[a hydrogen-like model (on r2SCAN+rVV10's band mass)] cubic ordered In0.875Al0.125Sb in No. 216, Sn incorporated on the Sb sublattice (remark: a hydrogen-like estimate): defect's acceptor level, above the valence-band top = 0.03 eV, defect's deepest level, from the nearer band edge = 0.03 eV